Computed values

HfSe4Sn in P2/m was studied in optB88-vdW, where its cell volume V (Z = 1) equals 160.4 Å³.
CaO6PbRu2 in I-42m was studied in MACE-MPA-0 (machine-learned potential), where its cell volume V (20 atoms) equals 246.9 Å³.
CeHfF7 in P21 was studied in r2SCAN+U, where its cell volume V equals 305.8 Å³ and its number of formula units Z equals 2.
Within DFT-PBEsol, strontium metaniobate in Pbam is found to have a cell volume V (Z = 2) of 237.9 Å³.
Cu4Mg2SiGeS8 in Amm2 was studied in SevenNet-l3i5 (machine-learned potential), where its cell volume V equals 618.0 Å³ and its number of formula units Z equals 2.
Within MACE-MPA-0 (machine-learned potential), hexagonal gadolinium chloride is found to have a cell volume V (8 atoms) of 203.1 Å³.
C9H18N2O3S in P-1 was studied in r2SCAN+rVV10, where its cell volume V equals 559.7 Å³ and its number of formula units Z equals 2.
Ac3NSb2 in Pnma was studied in DFT-r2SCAN, where its cell volume V (24 atoms) equals 820.8 Å³ and its volume per atom equals 34.20 Å³.
Within r2SCAN+rVV10, BaS4Sn3 in Pm is found to have a cell volume V of 211.0 Å³, a number of formula units Z of 1 and a volume per atom of 26.37 Å³.
C14H10F4I2N6 in P21/c was studied in r2SCAN+rVV10, where its cell volume V (72 atoms) equals 838.8 Å³.
Within DFT-r2SCAN, Co2Ni3Pd in R-3m is found to have a cell volume V (hexagonal axes, 36 atoms) of 412.2 Å³.
Al2GeMn3 in C2/m was studied in DFT-r2SCAN, where its cell volume V equals 166.4 Å³ and its number of atoms in the cell equals 12.
Within DFT-r2SCAN, H6LaRh in R-3m is found to have a cell volume V (hexagonal axes) of 221.7 Å³ and a number of formula units Z of 3.
CuHf2Ir3Si4 in P-4m2 was studied in PET-OMat-S (machine-learned potential), where its cell volume V equals 155.0 Å³ and its number of formula units Z equals 1.
calcium polonide in Fm-3m was studied in DFT-r2SCAN, where its cell volume V (8 atoms) equals 279.6 Å³ and its volume per atom equals 34.94 Å³.
As3CsMn3Na2 in P4/nmm was studied in DFT-r2SCAN, where its cell volume V (18 atoms) equals 434.9 Å³ and its volume per atom equals 24.16 Å³.
Co3EuSi2 in Imma was studied in PBE+U, where its cell volume V equals 340.8 Å³ and its number of atoms in the cell equals 24.
tetragonal potassium niobate was studied in DFT (LDA), where its cell volume V equals 62.09 Å³ and its number of formula units Z equals 1.
Within optPBE-vdW, CuTa8 in I4/mmm is found to have a cell volume V (18 atoms) of 320.1 Å³ and a volume per atom of 17.78 Å³.
Within DFT-r2SCAN, ClCuF5LiSr in P1 is found to have a cell volume V of 129.1 Å³ and a number of formula units Z of 1.
Ta2Pb in I4/mmm was studied in MACE-MPA-0 (machine-learned potential), where its cell volume V equals 117.2 Å³, its number of formula units Z equals 2 and its volume per atom equals 19.53 Å³.
NbPtSe3Te in P3m1 was studied in rVV10, where its cell volume V equals 144.8 Å³ and its number of atoms in the cell equals 6.
AsCdSeTl in R3m was studied in DFT (LDA), where its cell volume V (hexagonal axes) equals 338.1 Å³ and its number of formula units Z equals 3.
AgAuBa4F2O4 in C2/m was studied in DFT-r2SCAN, where its cell volume V equals 539.3 Å³ and its number of formula units Z equals 2.
wurtzite gallium nitride in P63mc was studied in PBE+D3(BJ), where its cell volume V equals 46.07 Å³ and its number of formula units Z equals 2.
Within DFT-r2SCAN, Ba2AuAl7 in P4mm is found to have a cell volume V (Z = 1) of 232.3 Å³.
Within DFT-r2SCAN, thallium(I) arsenate in P63 is found to have a cell volume V of 344.2 Å³ and a number of formula units Z of 2.
Heusler Pd2ZrAl in Fm-3m was studied in vdW-DF-cx, where its cell volume V (Z = 4) equals 261.8 Å³.
AlBiS3 in P21/m was studied in DFT (LDA), where its cell volume V equals 224.1 Å³ and its number of atoms in the cell equals 10.
Zr3Hf2AlC2 in P3m1 was studied in SevenNet-0 (machine-learned potential), where its cell volume V equals 145.1 Å³ and its number of formula units Z equals 1.
Within optB88-vdW, wurtzite GeSi is found to have a cell volume V of 88.67 Å³, a number of formula units Z of 2 and a volume per atom of 22.17 Å³.
Within SevenNet-l3i5 (machine-learned potential), Cu2NiPb in Fm-3m is found to have a cell volume V of 239.5 Å³ and a number of formula units Z of 4.